First-principles data

formula & space group & method & result \\
\hline
InGaPAs & R3m & DFT-LDA & arithmetic mean of the Voigt and Reuss shear moduli 38.41 GPa; polycrystalline Young's modulus (Hill) 98.16 GPa; C$_{11}$ 131.6 GPa; C$_{12}$ 47.80 GPa; C$_{13}$ 40.35 GPa \\
BaPd$_{2}$P$_{2}$ & I4/mmm & PET-OMAD-S (machine-learned potential) & arithmetic mean of the Voigt and Reuss shear moduli 44.18 GPa; polycrystalline Young's modulus (Hill) 116.2 GPa; C$_{11}$ 147.7 GPa; C$_{12}$ 80.22 GPa; C$_{13}$ 84.94 GPa; C$_{33}$ 148.6 GPa \\